Computed values

Formula	Symmetry	Theory	Remark	Result
IrRhZnAl	F-43m	r2SCAN+rVV10+SOC	-	volume of the conventional unit cell (Z = 4) 211.5 Å³
WPtNi4Si6	P4mm	PBEsol	-	volume of the conventional unit cell (12 atoms) 148.4 Å³
SnGe3Si	Imm2	r2SCAN+rVV10	-	volume of the conventional unit cell 484.0 Å³; number of formula units Z 4
Hf3WO8	Cmmm	PBE	-	volume of the conventional unit cell (Z = 2) 298.8 Å³
LaZnPO	P4/nmm	r2SCAN	-	volume of the conventional unit cell 145.0 Å³; number of atoms in the cell 8; volume per atom 18.13 Å³
NaClO3 (sodium chlorate)	R3m	r2SCAN	-	volume of the conventional unit cell (hexagonal axes) 217.2 Å³; number of formula units Z 3
SrMgZnSi2	P42/mmc	r2SCAN	-	volume of the conventional unit cell 206.9 Å³; number of atoms in the cell 10
PrNi4Cd	F-43m	r2SCAN	-	volume of the conventional unit cell 356.6 Å³; number of atoms in the cell 24; volume per atom 14.86 Å³
Pd3Cu	Pm-3m	optPBE-vdW	-	volume of the conventional unit cell (4 atoms) 58.92 Å³
scheelite lutetium orthovanadate	-	PET-MAD-S 1.6 (machine-learned potential)	-	volume of the conventional unit cell 271.4 Å³; number of formula units Z 4; volume per atom 11.31 Å³
Ti2CuAl3	P3m1	r2SCAN	-	volume of the conventional unit cell (6 atoms) 94.25 Å³; volume per atom 15.71 Å³
BaSb2	P21/m	PET-MAD-S 1.6 (machine-learned potential)	doubtful: it relaxed to a cell whose proportions differ from the given one's by over 8%	volume of the conventional unit cell (6 atoms) 217.1 Å³
NbWCo4	F-43m	SevenNet-l3i5 (machine-learned potential)	-	volume of the conventional unit cell 299.4 Å³; number of atoms in the cell 24
Pt2Ni3TiAl6	Amm2	PBEsol	-	volume of the conventional unit cell 320.4 Å³; number of formula units Z 2
Nb6MoSn	Pm-3	r2SCAN+SOC	-	volume of the conventional unit cell 144.8 Å³; number of atoms in the cell 8
Mg4Au3In	R-3m	PET-OMAD-S (machine-learned potential)	-	volume of the conventional unit cell (hexagonal axes) 438.5 Å³; number of formula units Z 3
Ti2RhSn	P4/mmm	r2SCAN	-	volume of the conventional unit cell 66.92 Å³; number of formula units Z 1
NbWCN	Pmm2	PBEsol	-	volume of the conventional unit cell 83.88 Å³; number of atoms in the cell 8
chalcopyrite copper aluminum ditelluride	-	r2SCAN	-	volume of the conventional unit cell 438.4 Å³; number of formula units Z 4
Ir3Rh	P4/mmm	SevenNet-0 (machine-learned potential)	-	volume of the conventional unit cell (Z = 1) 57.95 Å³
Cu2ZnGeTe2S2	C2	r2SCAN	-	volume of the conventional unit cell (16 atoms) 360.3 Å³; volume per atom 22.52 Å³
CdHgZnSe3	P3m1	Stillinger-Weber (force field)	-	volume of the conventional unit cell 312.4 Å³; number of formula units Z 2
α-TiPt	-	r2SCAN+SOC	-	volume of the conventional unit cell (Z = 2) 61.48 Å³; volume per atom 15.37 Å³
KEu(SeO4)2	P-1	r2SCAN	-	volume of the conventional unit cell (Z = 2) 355.2 Å³